DFT results

formula & symmetry & case & functional & remark & result \\
\hline
RbKLi2Se2 & P4mm & +3% biaxial strain in the (110) plane & PBEsol+D3(BJ) & - & energy relative to the unstrained structure 8.327 meV per atom; avg. in-plane stress (+ = tension) 1.768 GPa \\
SrCuSeF & P4/nmm, No. 129 & +2% uniaxial strain along [110], other dimensions held & r2SCAN & - & energy relative to the unstrained structure 2.211 meV per atom; uniaxial normal stress (compression negative) 1.902 GPa \\
BaSr2CaSe4 & Cmmm, No. 65 & +0.75% biaxial strain in the (010) plane & LDA & - & energy relative to the unstrained structure 1.073 meV per atom; avg. in-plane stress (+ = tension) 0.931 GPa \\
GaAl6Sb4As3 & R3m & +3% biaxial strain in the (0001) plane & PBEsol & - & energy relative to the unstrained structure 17.71 meV per atom; avg. in-plane stress (+ = tension) 3.445 GPa \\
Co7Ag & P-6m2, No. 187 & +2.4% uniaxial strain along [11-20], other dimensions held & EAM (force field) & - & energy relative to the unstrained structure 4.559 meV per atom; uniaxial normal stress (compression negative) 4.934 GPa \\
herzenbergite (tin(II) sulfide) & - & +2.4% biaxial strain in the (010) plane & PBEsol & doubtful: it relaxed to a cell whose proportions differ from the given one's by over 8% & energy relative to the unstrained structure 4.680 meV per atom; avg. in-plane stress (+ = tension) 1.241 GPa \\
MgZn2-type PuOs2 & - & +2.25% shear strain between [1-100] and [11-20] & PET-OMat-S (machine-learned potential) & - & energy relative to the unstrained structure 1.219 meV per atom; tangential stress 0.959 GPa \\
CsScS2 & P6_3/mmc, No. 194 & -4.5% uniaxial strain along [1-100] & r2SCAN & - & energy relative to the unstrained structure 13.24 meV per atom; uniaxial normal stress (compression negative) -3.626 GPa \\
Hg2STe & P-4m2, No. 115 & +3% biaxial strain in the (001) plane & CHGNet 0.3.0 (machine-learned potential) & - & energy relative to the unstrained structure 2.631 meV per atom; avg. in-plane stress (+ = tension) 0.495 GPa \\
Hf2Zr6ON & Fm-3m & +0.5% uniaxial strain along [110] & SevenNet-0 (machine-learned potential) & - & energy relative to the unstrained structure 0.160 meV per atom; uniaxial normal stress (compression negative) 0.555 GPa \\
Cs2ZnF5 & P4/mmm, No. 123 & -2% biaxial strain in the (001) plane & MS-PBEl & - & energy relative to the unstrained structure 2.841 meV per atom; avg. in-plane stress (+ = tension) -0.695 GPa \\
Sc2Au2Cd3 & R-3m & -1.2% biaxial strain in the (0001) plane & PET-MAD-S 1.6 (machine-learned potential) & - & energy relative to the unstrained structure 3.095 meV per atom; avg. in-plane stress (+ = tension) -2.077 GPa \\
Au3Cu5 & Cmmm & +1.2% biaxial strain in the (001) plane & MACE-MPA-0 (machine-learned potential) & - & energy relative to the unstrained structure 1.408 meV per atom; avg. in-plane stress (+ = tension) 1.250 GPa \\
zinc-blende AlAs & F-43m & +0.75% biaxial strain in the (110) plane & PBEsol & - & energy relative to the unstrained structure 1.141 meV per atom; avg. in-plane stress (+ = tension) 1.095 GPa \\
K2TlTaSe4 & I-42m & -2.4% biaxial strain in the (001) plane & r²SCAN+D3(BJ)+SOC & - & energy relative to the unstrained structure 5.564 meV per atom; avg. in-plane stress (+ = tension) -1.262 GPa \\
VMnAl2 & P4/mmm & -3% biaxial strain in the (001) plane & SevenNet-0 (machine-learned potential) & - & energy relative to the unstrained structure 10.60 meV per atom; avg. in-plane stress (+ = tension) -4.407 GPa \\